DFT results

Formula & Space group & System & Theory & Remark & Result \\
\hline
Sr2DyOsO6 & C2/m & - & DFT-r2SCAN & - & formation energy -2.77 eV per atom \\
Bi2OS2 & P4/nmm & neutral S vacancy, site 2c at 0.25 0.25 0.39, S-rich & r²SCAN+rVV10 & - & energy of formation 1.97 eV \\
R-3m SmSI(0001) on Fd-3m Si(111) & - & - & r²SCAN+rVV10 with HSE06 band edges & 4f levels left out & valence-band offset (SmSI minus Si) -1.55 eV; conduction-band offset (SmSI minus Si) 0.511 eV \\
amorphous Sb0.48Se0.52 & - & - & r²SCAN+rVV10 & a learned potential made the glass; this method failed its lab check; its conductivities tend to be low & Allen–Feldman (AF) thermal conductivity at T = 300 K 0.170 W/(m·K); 300 K thermal diffusivity 0.131 mm²/s \\